Cu2TiAl (space group Fm-3m) by DFT (r2SCAN) -> second-order elastic constant C11 192 GPa, second-order elastic constant C12 129 GPa, second-order elastic constant C44 111 GPa
Ba1 Ca1 Sn3 (space group Cmce) by DFT (r2SCAN) -> second-order elastic constant C44 21.3 GPa, second-order elastic constant C55 21.6 GPa, second-order elastic constant C66 23.5 GPa
La3 Pd1 Si3 (space group Imm2) by DFT (r2SCAN) -> second-order elastic constant C11 115 GPa, second-order elastic constant C12 52.0 GPa, second-order elastic constant C13 54.1 GPa, second-order elastic constant C22 115 GPa, second-order elastic constant C23 43.2 GPa, second-order elastic constant C33 125 GPa
Ag2 Ge1 Pd1 Se4 (space group I-4) by r2SCAN+rVV10 (remark: elastically unstable) -> second-order elastic constant C11 51.6 GPa, second-order elastic constant C12 77.9 GPa, second-order elastic constant C13 54.6 GPa, second-order elastic constant C33 72.2 GPa, second-order elastic constant C44 6.8 GPa, second-order elastic constant C66 8.7 GPa
Ag1 Ca1 La1 Pt1 (space group Amm2) by DFT (r2SCAN) -> second-order elastic constant C44 18.8 GPa, second-order elastic constant C55 27.2 GPa, second-order elastic constant C66 28.0 GPa
Ba3Au3Ga (space group C2/m) by DFT (r2SCAN) -> second-order elastic constant C44 13.8 GPa, second-order elastic constant C55 12.6 GPa, second-order elastic constant C66 11.5 GPa, second-order elastic constant C15 -4.4 GPa, second-order elastic constant C25 2.3 GPa, second-order elastic constant C35 -7.6 GPa
Zn4CoO5 (space group P3m1) by r2SCAN+U -> second-order elastic constant C11 207 GPa, second-order elastic constant C12 128 GPa, second-order elastic constant C13 113 GPa, second-order elastic constant C33 218 GPa, second-order elastic constant C44 36.1 GPa, second-order elastic constant C14 -0.9 GPa
Pd1 S2 Se4 V2 (space group C2/m) by r2SCAN+rVV10 -> second-order elastic constant C46 -1.5 GPa
CrFe8 (space group I4/mmm) by DFT (r2SCAN) -> second-order elastic constant C11 241 GPa, second-order elastic constant C12 124 GPa, second-order elastic constant C13 126 GPa, second-order elastic constant C33 231 GPa, second-order elastic constant C44 108 GPa, second-order elastic constant C66 114 GPa
In2Se3 (space group Cc) by r2SCAN+rVV10 -> second-order elastic constant C11 52.5 GPa, second-order elastic constant C12 19.0 GPa, second-order elastic constant C13 14.9 GPa, second-order elastic constant C22 47.6 GPa, second-order elastic constant C23 11.2 GPa, second-order elastic constant C33 65.8 GPa
Ta4MoC4 (space group I4/m) by DFT (r2SCAN) -> second-order elastic constant C16 28.1 GPa
Ca5 N5 Ta1 (space group Pbcm) by DFT (r2SCAN) -> second-order elastic constant C11 161 GPa, second-order elastic constant C12 35.7 GPa, second-order elastic constant C13 74.4 GPa, second-order elastic constant C22 180 GPa, second-order elastic constant C23 57.2 GPa, second-order elastic constant C33 170 GPa
Ca1 N1 Sr1 (space group P2_1/m) by r2SCAN+rVV10 -> second-order elastic constant C44 1.0 GPa, second-order elastic constant C55 2.7 GPa, second-order elastic constant C66 31.0 GPa, second-order elastic constant C15 0.2 GPa, second-order elastic constant C25 -1.2 GPa, second-order elastic constant C35 1.6 GPa
LaRhCu (space group Imma) by DFT (r2SCAN) -> second-order elastic constant C11 186 GPa, second-order elastic constant C12 80.6 GPa, second-order elastic constant C13 109 GPa, second-order elastic constant C22 175 GPa, second-order elastic constant C23 63.6 GPa, second-order elastic constant C33 140 GPa
chalcopyrite ZnGeN2 by DFT (r2SCAN) -> second-order elastic constant C11 271 GPa, second-order elastic constant C12 139 GPa, second-order elastic constant C13 150 GPa, second-order elastic constant C33 265 GPa, second-order elastic constant C44 150 GPa, second-order elastic constant C66 141 GPa
Au2 Cu2 Zn7 (space group C2/m) by DFT (r2SCAN) -> second-order elastic constant C44 42.3 GPa, second-order elastic constant C55 57.1 GPa, second-order elastic constant C66 55.5 GPa, second-order elastic constant C15 -2.2 GPa, second-order elastic constant C25 2.3 GPa, second-order elastic constant C35 -2.8 GPa
O4 Sc2 Sr1 (space group Pnma) by DFT (r2SCAN) -> second-order elastic constant C11 253 GPa, second-order elastic constant C12 75.3 GPa, second-order elastic constant C13 99.4 GPa, second-order elastic constant C22 327 GPa, second-order elastic constant C23 100 GPa, second-order elastic constant C33 275 GPa
PbB2O3F2 (space group P31m) by DFT (r2SCAN) -> second-order elastic constant C11 239 GPa, second-order elastic constant C12 57.4 GPa, second-order elastic constant C13 21.1 GPa, second-order elastic constant C33 86.1 GPa, second-order elastic constant C44 38.5 GPa, second-order elastic constant C15 7.3 GPa
Ge2 La5 Ru1 (space group Pbam) by DFT (r2SCAN) -> second-order elastic constant C44 34.0 GPa, second-order elastic constant C55 20.5 GPa, second-order elastic constant C66 25.8 GPa
Cs1 H1 O4 S1 (space group P2_1/m) by DFT (r2SCAN) -> second-order elastic constant C46 -5.7 GPa
Er2Co(SO4)2(TeO3)2 (space group P-1) by r2SCAN+U -> second-order elastic constant C44 42.0 GPa, second-order elastic constant C55 42.8 GPa, second-order elastic constant C66 27.1 GPa, second-order elastic constant C14 4.7 GPa, second-order elastic constant C15 -12.9 GPa, second-order elastic constant C16 17.9 GPa
Ir2 Zn5 (space group C2/c) by DFT (r2SCAN) -> second-order elastic constant C46 -8.4 GPa
Cu3ZnV4O14 (space group P1) by DFT (r2SCAN) -> second-order elastic constant C44 45.2 GPa, second-order elastic constant C55 47.0 GPa, second-order elastic constant C66 29.7 GPa, second-order elastic constant C14 -1.4 GPa, second-order elastic constant C15 -9.4 GPa, second-order elastic constant C16 -24.4 GPa
As1 Bi1 In2 (space group P-4m2) by r2SCAN+rVV10 -> second-order elastic constant C11 81.2 GPa, second-order elastic constant C12 21.7 GPa, second-order elastic constant C13 37.7 GPa, second-order elastic constant C33 66.4 GPa, second-order elastic constant C44 25.4 GPa, second-order elastic constant C66 13.5 GPa